Computed values

A sheet of In3Se4 (R-3m) (1 layer) was studied in HSE06+D3(BJ) (remark: doubtful: it includes the strain energy of another functional's geometry), where its energy of formation equals -0.55 eV/atom.